[DFT-PBEsol] SnSi4GeC6 (Cm): conventional cell volume (Z = 2) = 276.3 Å³
[HSE06+D3] monoclinic K1 S2 Sb1 (C2/c): cell volume V (Z = 4) = 430.6 Å³, volume per atom = 26.91 Å³
[r²SCAN+D3(BJ)] trigonal Ba1 O2 Zn1 (P3₁21): conventional cell volume (Z = 3) = 199.3 Å³
[r²SCAN+rVV10] tetragonal Li1 Mn1 P1 (P4/nmm): unit cell volume (6 atoms) = 96.90 Å³
[DFT-PBEsol] tetragonal ordered SrZr₀.₅Ti₀.₅O₃ (P4/mmm): unit cell volume = 129.9 Å³, number of atoms in the cell = 10, volume per atom = 12.99 Å³
[MACE-MPA-0 (machine-learned potential)] HfScIr2 (Pm-3m): volume of the unit cell (16 atoms) = 277.0 Å³, volume per atom = 17.31 Å³
[DFT-r2SCAN] TiIrAl (P-62m): cell volume = 135.8 Å³, number of formula units Z = 3
[DFT-HSE06] tetragonal Ag2 Ba1 O2 (I4₁/amd): unit-cell volume = 376.8 Å³, number of formula units Z = 4
[r²SCAN+rVV10] FeSn2C6P6 (P-31m): cell volume (Z = 1) = 314.8 Å³
[DFT (LDA)] AlB2-type TaB2 (P6/mmm): unit cell volume = 26.59 Å³, number of atoms in the cell = 3, volume per atom = 8.862 Å³
[PBE+U] rhombohedral Li1 Mn2 O6 Re1 (R3): unit cell volume (hexagonal axes, 30 atoms) = 339.0 Å³
[DFT-HSE06] tetragonal Cd1 Se4 Zn3 (I4̄2m): conventional cell volume = 391.8 Å³, number of formula units Z = 2, volume per atom = 24.49 Å³
[r²SCANh] anti-bixbyite Mg₃N₂: unit cell volume = 972.8 Å³, number of formula units Z = 16
[DFT-r2SCAN] rhombohedral Hf5 N8 Sc3 (R3̄m): unit cell volume (hexagonal axes) = 550.6 Å³, number of atoms in the cell = 48, volume per atom = 11.47 Å³
[DFT-PBEsol] tetragonal Cl4 Fe1 Li1 (I4̄): cell volume = 315.7 Å³, number of atoms in the cell = 12
[vdW-DF-cx] cubic Ge1 Hf1 Ni1 (F4̄3m): volume of the unit cell = 197.3 Å³, number of formula units Z = 4, volume per atom = 16.44 Å³
[DFT-r2SCAN] tetragonal C4 Nb1 Ta5 (P4/m): volume of the conventional unit cell = 120.4 Å³, number of formula units Z = 1
[DFT-HSE06] orthorhombic C1 Mo2 Si1 (Imm2): unit cell volume (8 atoms) = 93.99 Å³
[DFT-r2SCAN] monoclinic K2 O7 Ti3 (P2₁/m): volume of the conventional unit cell = 320.4 Å³, number of formula units Z = 2
[DFT-PBEsol] Ca3SeO6 (R-3): unit cell volume (hexagonal axes, Z = 3) = 362.7 Å³
[DFT-r2SCAN] tetragonal Fe1 Mn1 Pd2 (P4/mmm): cell volume = 57.64 Å³, number of formula units Z = 1
[PET-OMAD-S (machine-learned potential)] TiTaSi (I4/mmm): volume of the unit cell = 195.0 Å³, number of atoms in the cell = 12, volume per atom = 16.25 Å³
[r²SCAN+rVV10] PdUSe6 (P-1): unit cell volume (Z = 1) = 197.4 Å³, volume per atom = 24.68 Å³
[DFT-r2SCAN] monoclinic Ba1 Cu8 Mg2 O26 V6 (Pm): unit cell volume = 527.2 Å³, number of formula units Z = 1
[DFT-r2SCAN] orthorhombic F4 Mg1 Zn1 (Pnc2): conventional cell volume = 132.2 Å³, number of formula units Z = 2
[DFT-PBEsol] KYCl2Br2 (R3m): conventional cell volume (hexagonal axes, Z = 3) = 533.9 Å³
[r²SCAN+rVV10] orthorhombic Cs1 Hf3 Pd5 (Amm2): unit cell volume = 891.7 Å³, number of formula units Z = 4
[r²SCAN+SOC] hexagonal C2 Ga1 Si1 Ti4 (P6̄m2): volume of the conventional unit cell (Z = 1) = 105.8 Å³
[DFT-r2SCAN] trigonal Li₂ZrF₆: volume of the conventional unit cell = 98.64 Å³, number of atoms in the cell = 9
[r²SCAN+rVV10] Pa2CF (R-3m): unit-cell volume (hexagonal axes, Z = 3) = 192.0 Å³, volume per atom = 16.00 Å³
[DFT-r2SCAN] α-Al2O3 (R-3c): cell volume (hexagonal axes) = 254.4 Å³, number of formula units Z = 6
[r²SCAN+rVV10] chalcopyrite ZnSnN2 (I-42d): unit cell volume = 213.8 Å³, number of atoms in the cell = 16